[LAK] CsCl-type ZrRu: cell volume V = 36.16 Å³, number of atoms in the cell = 2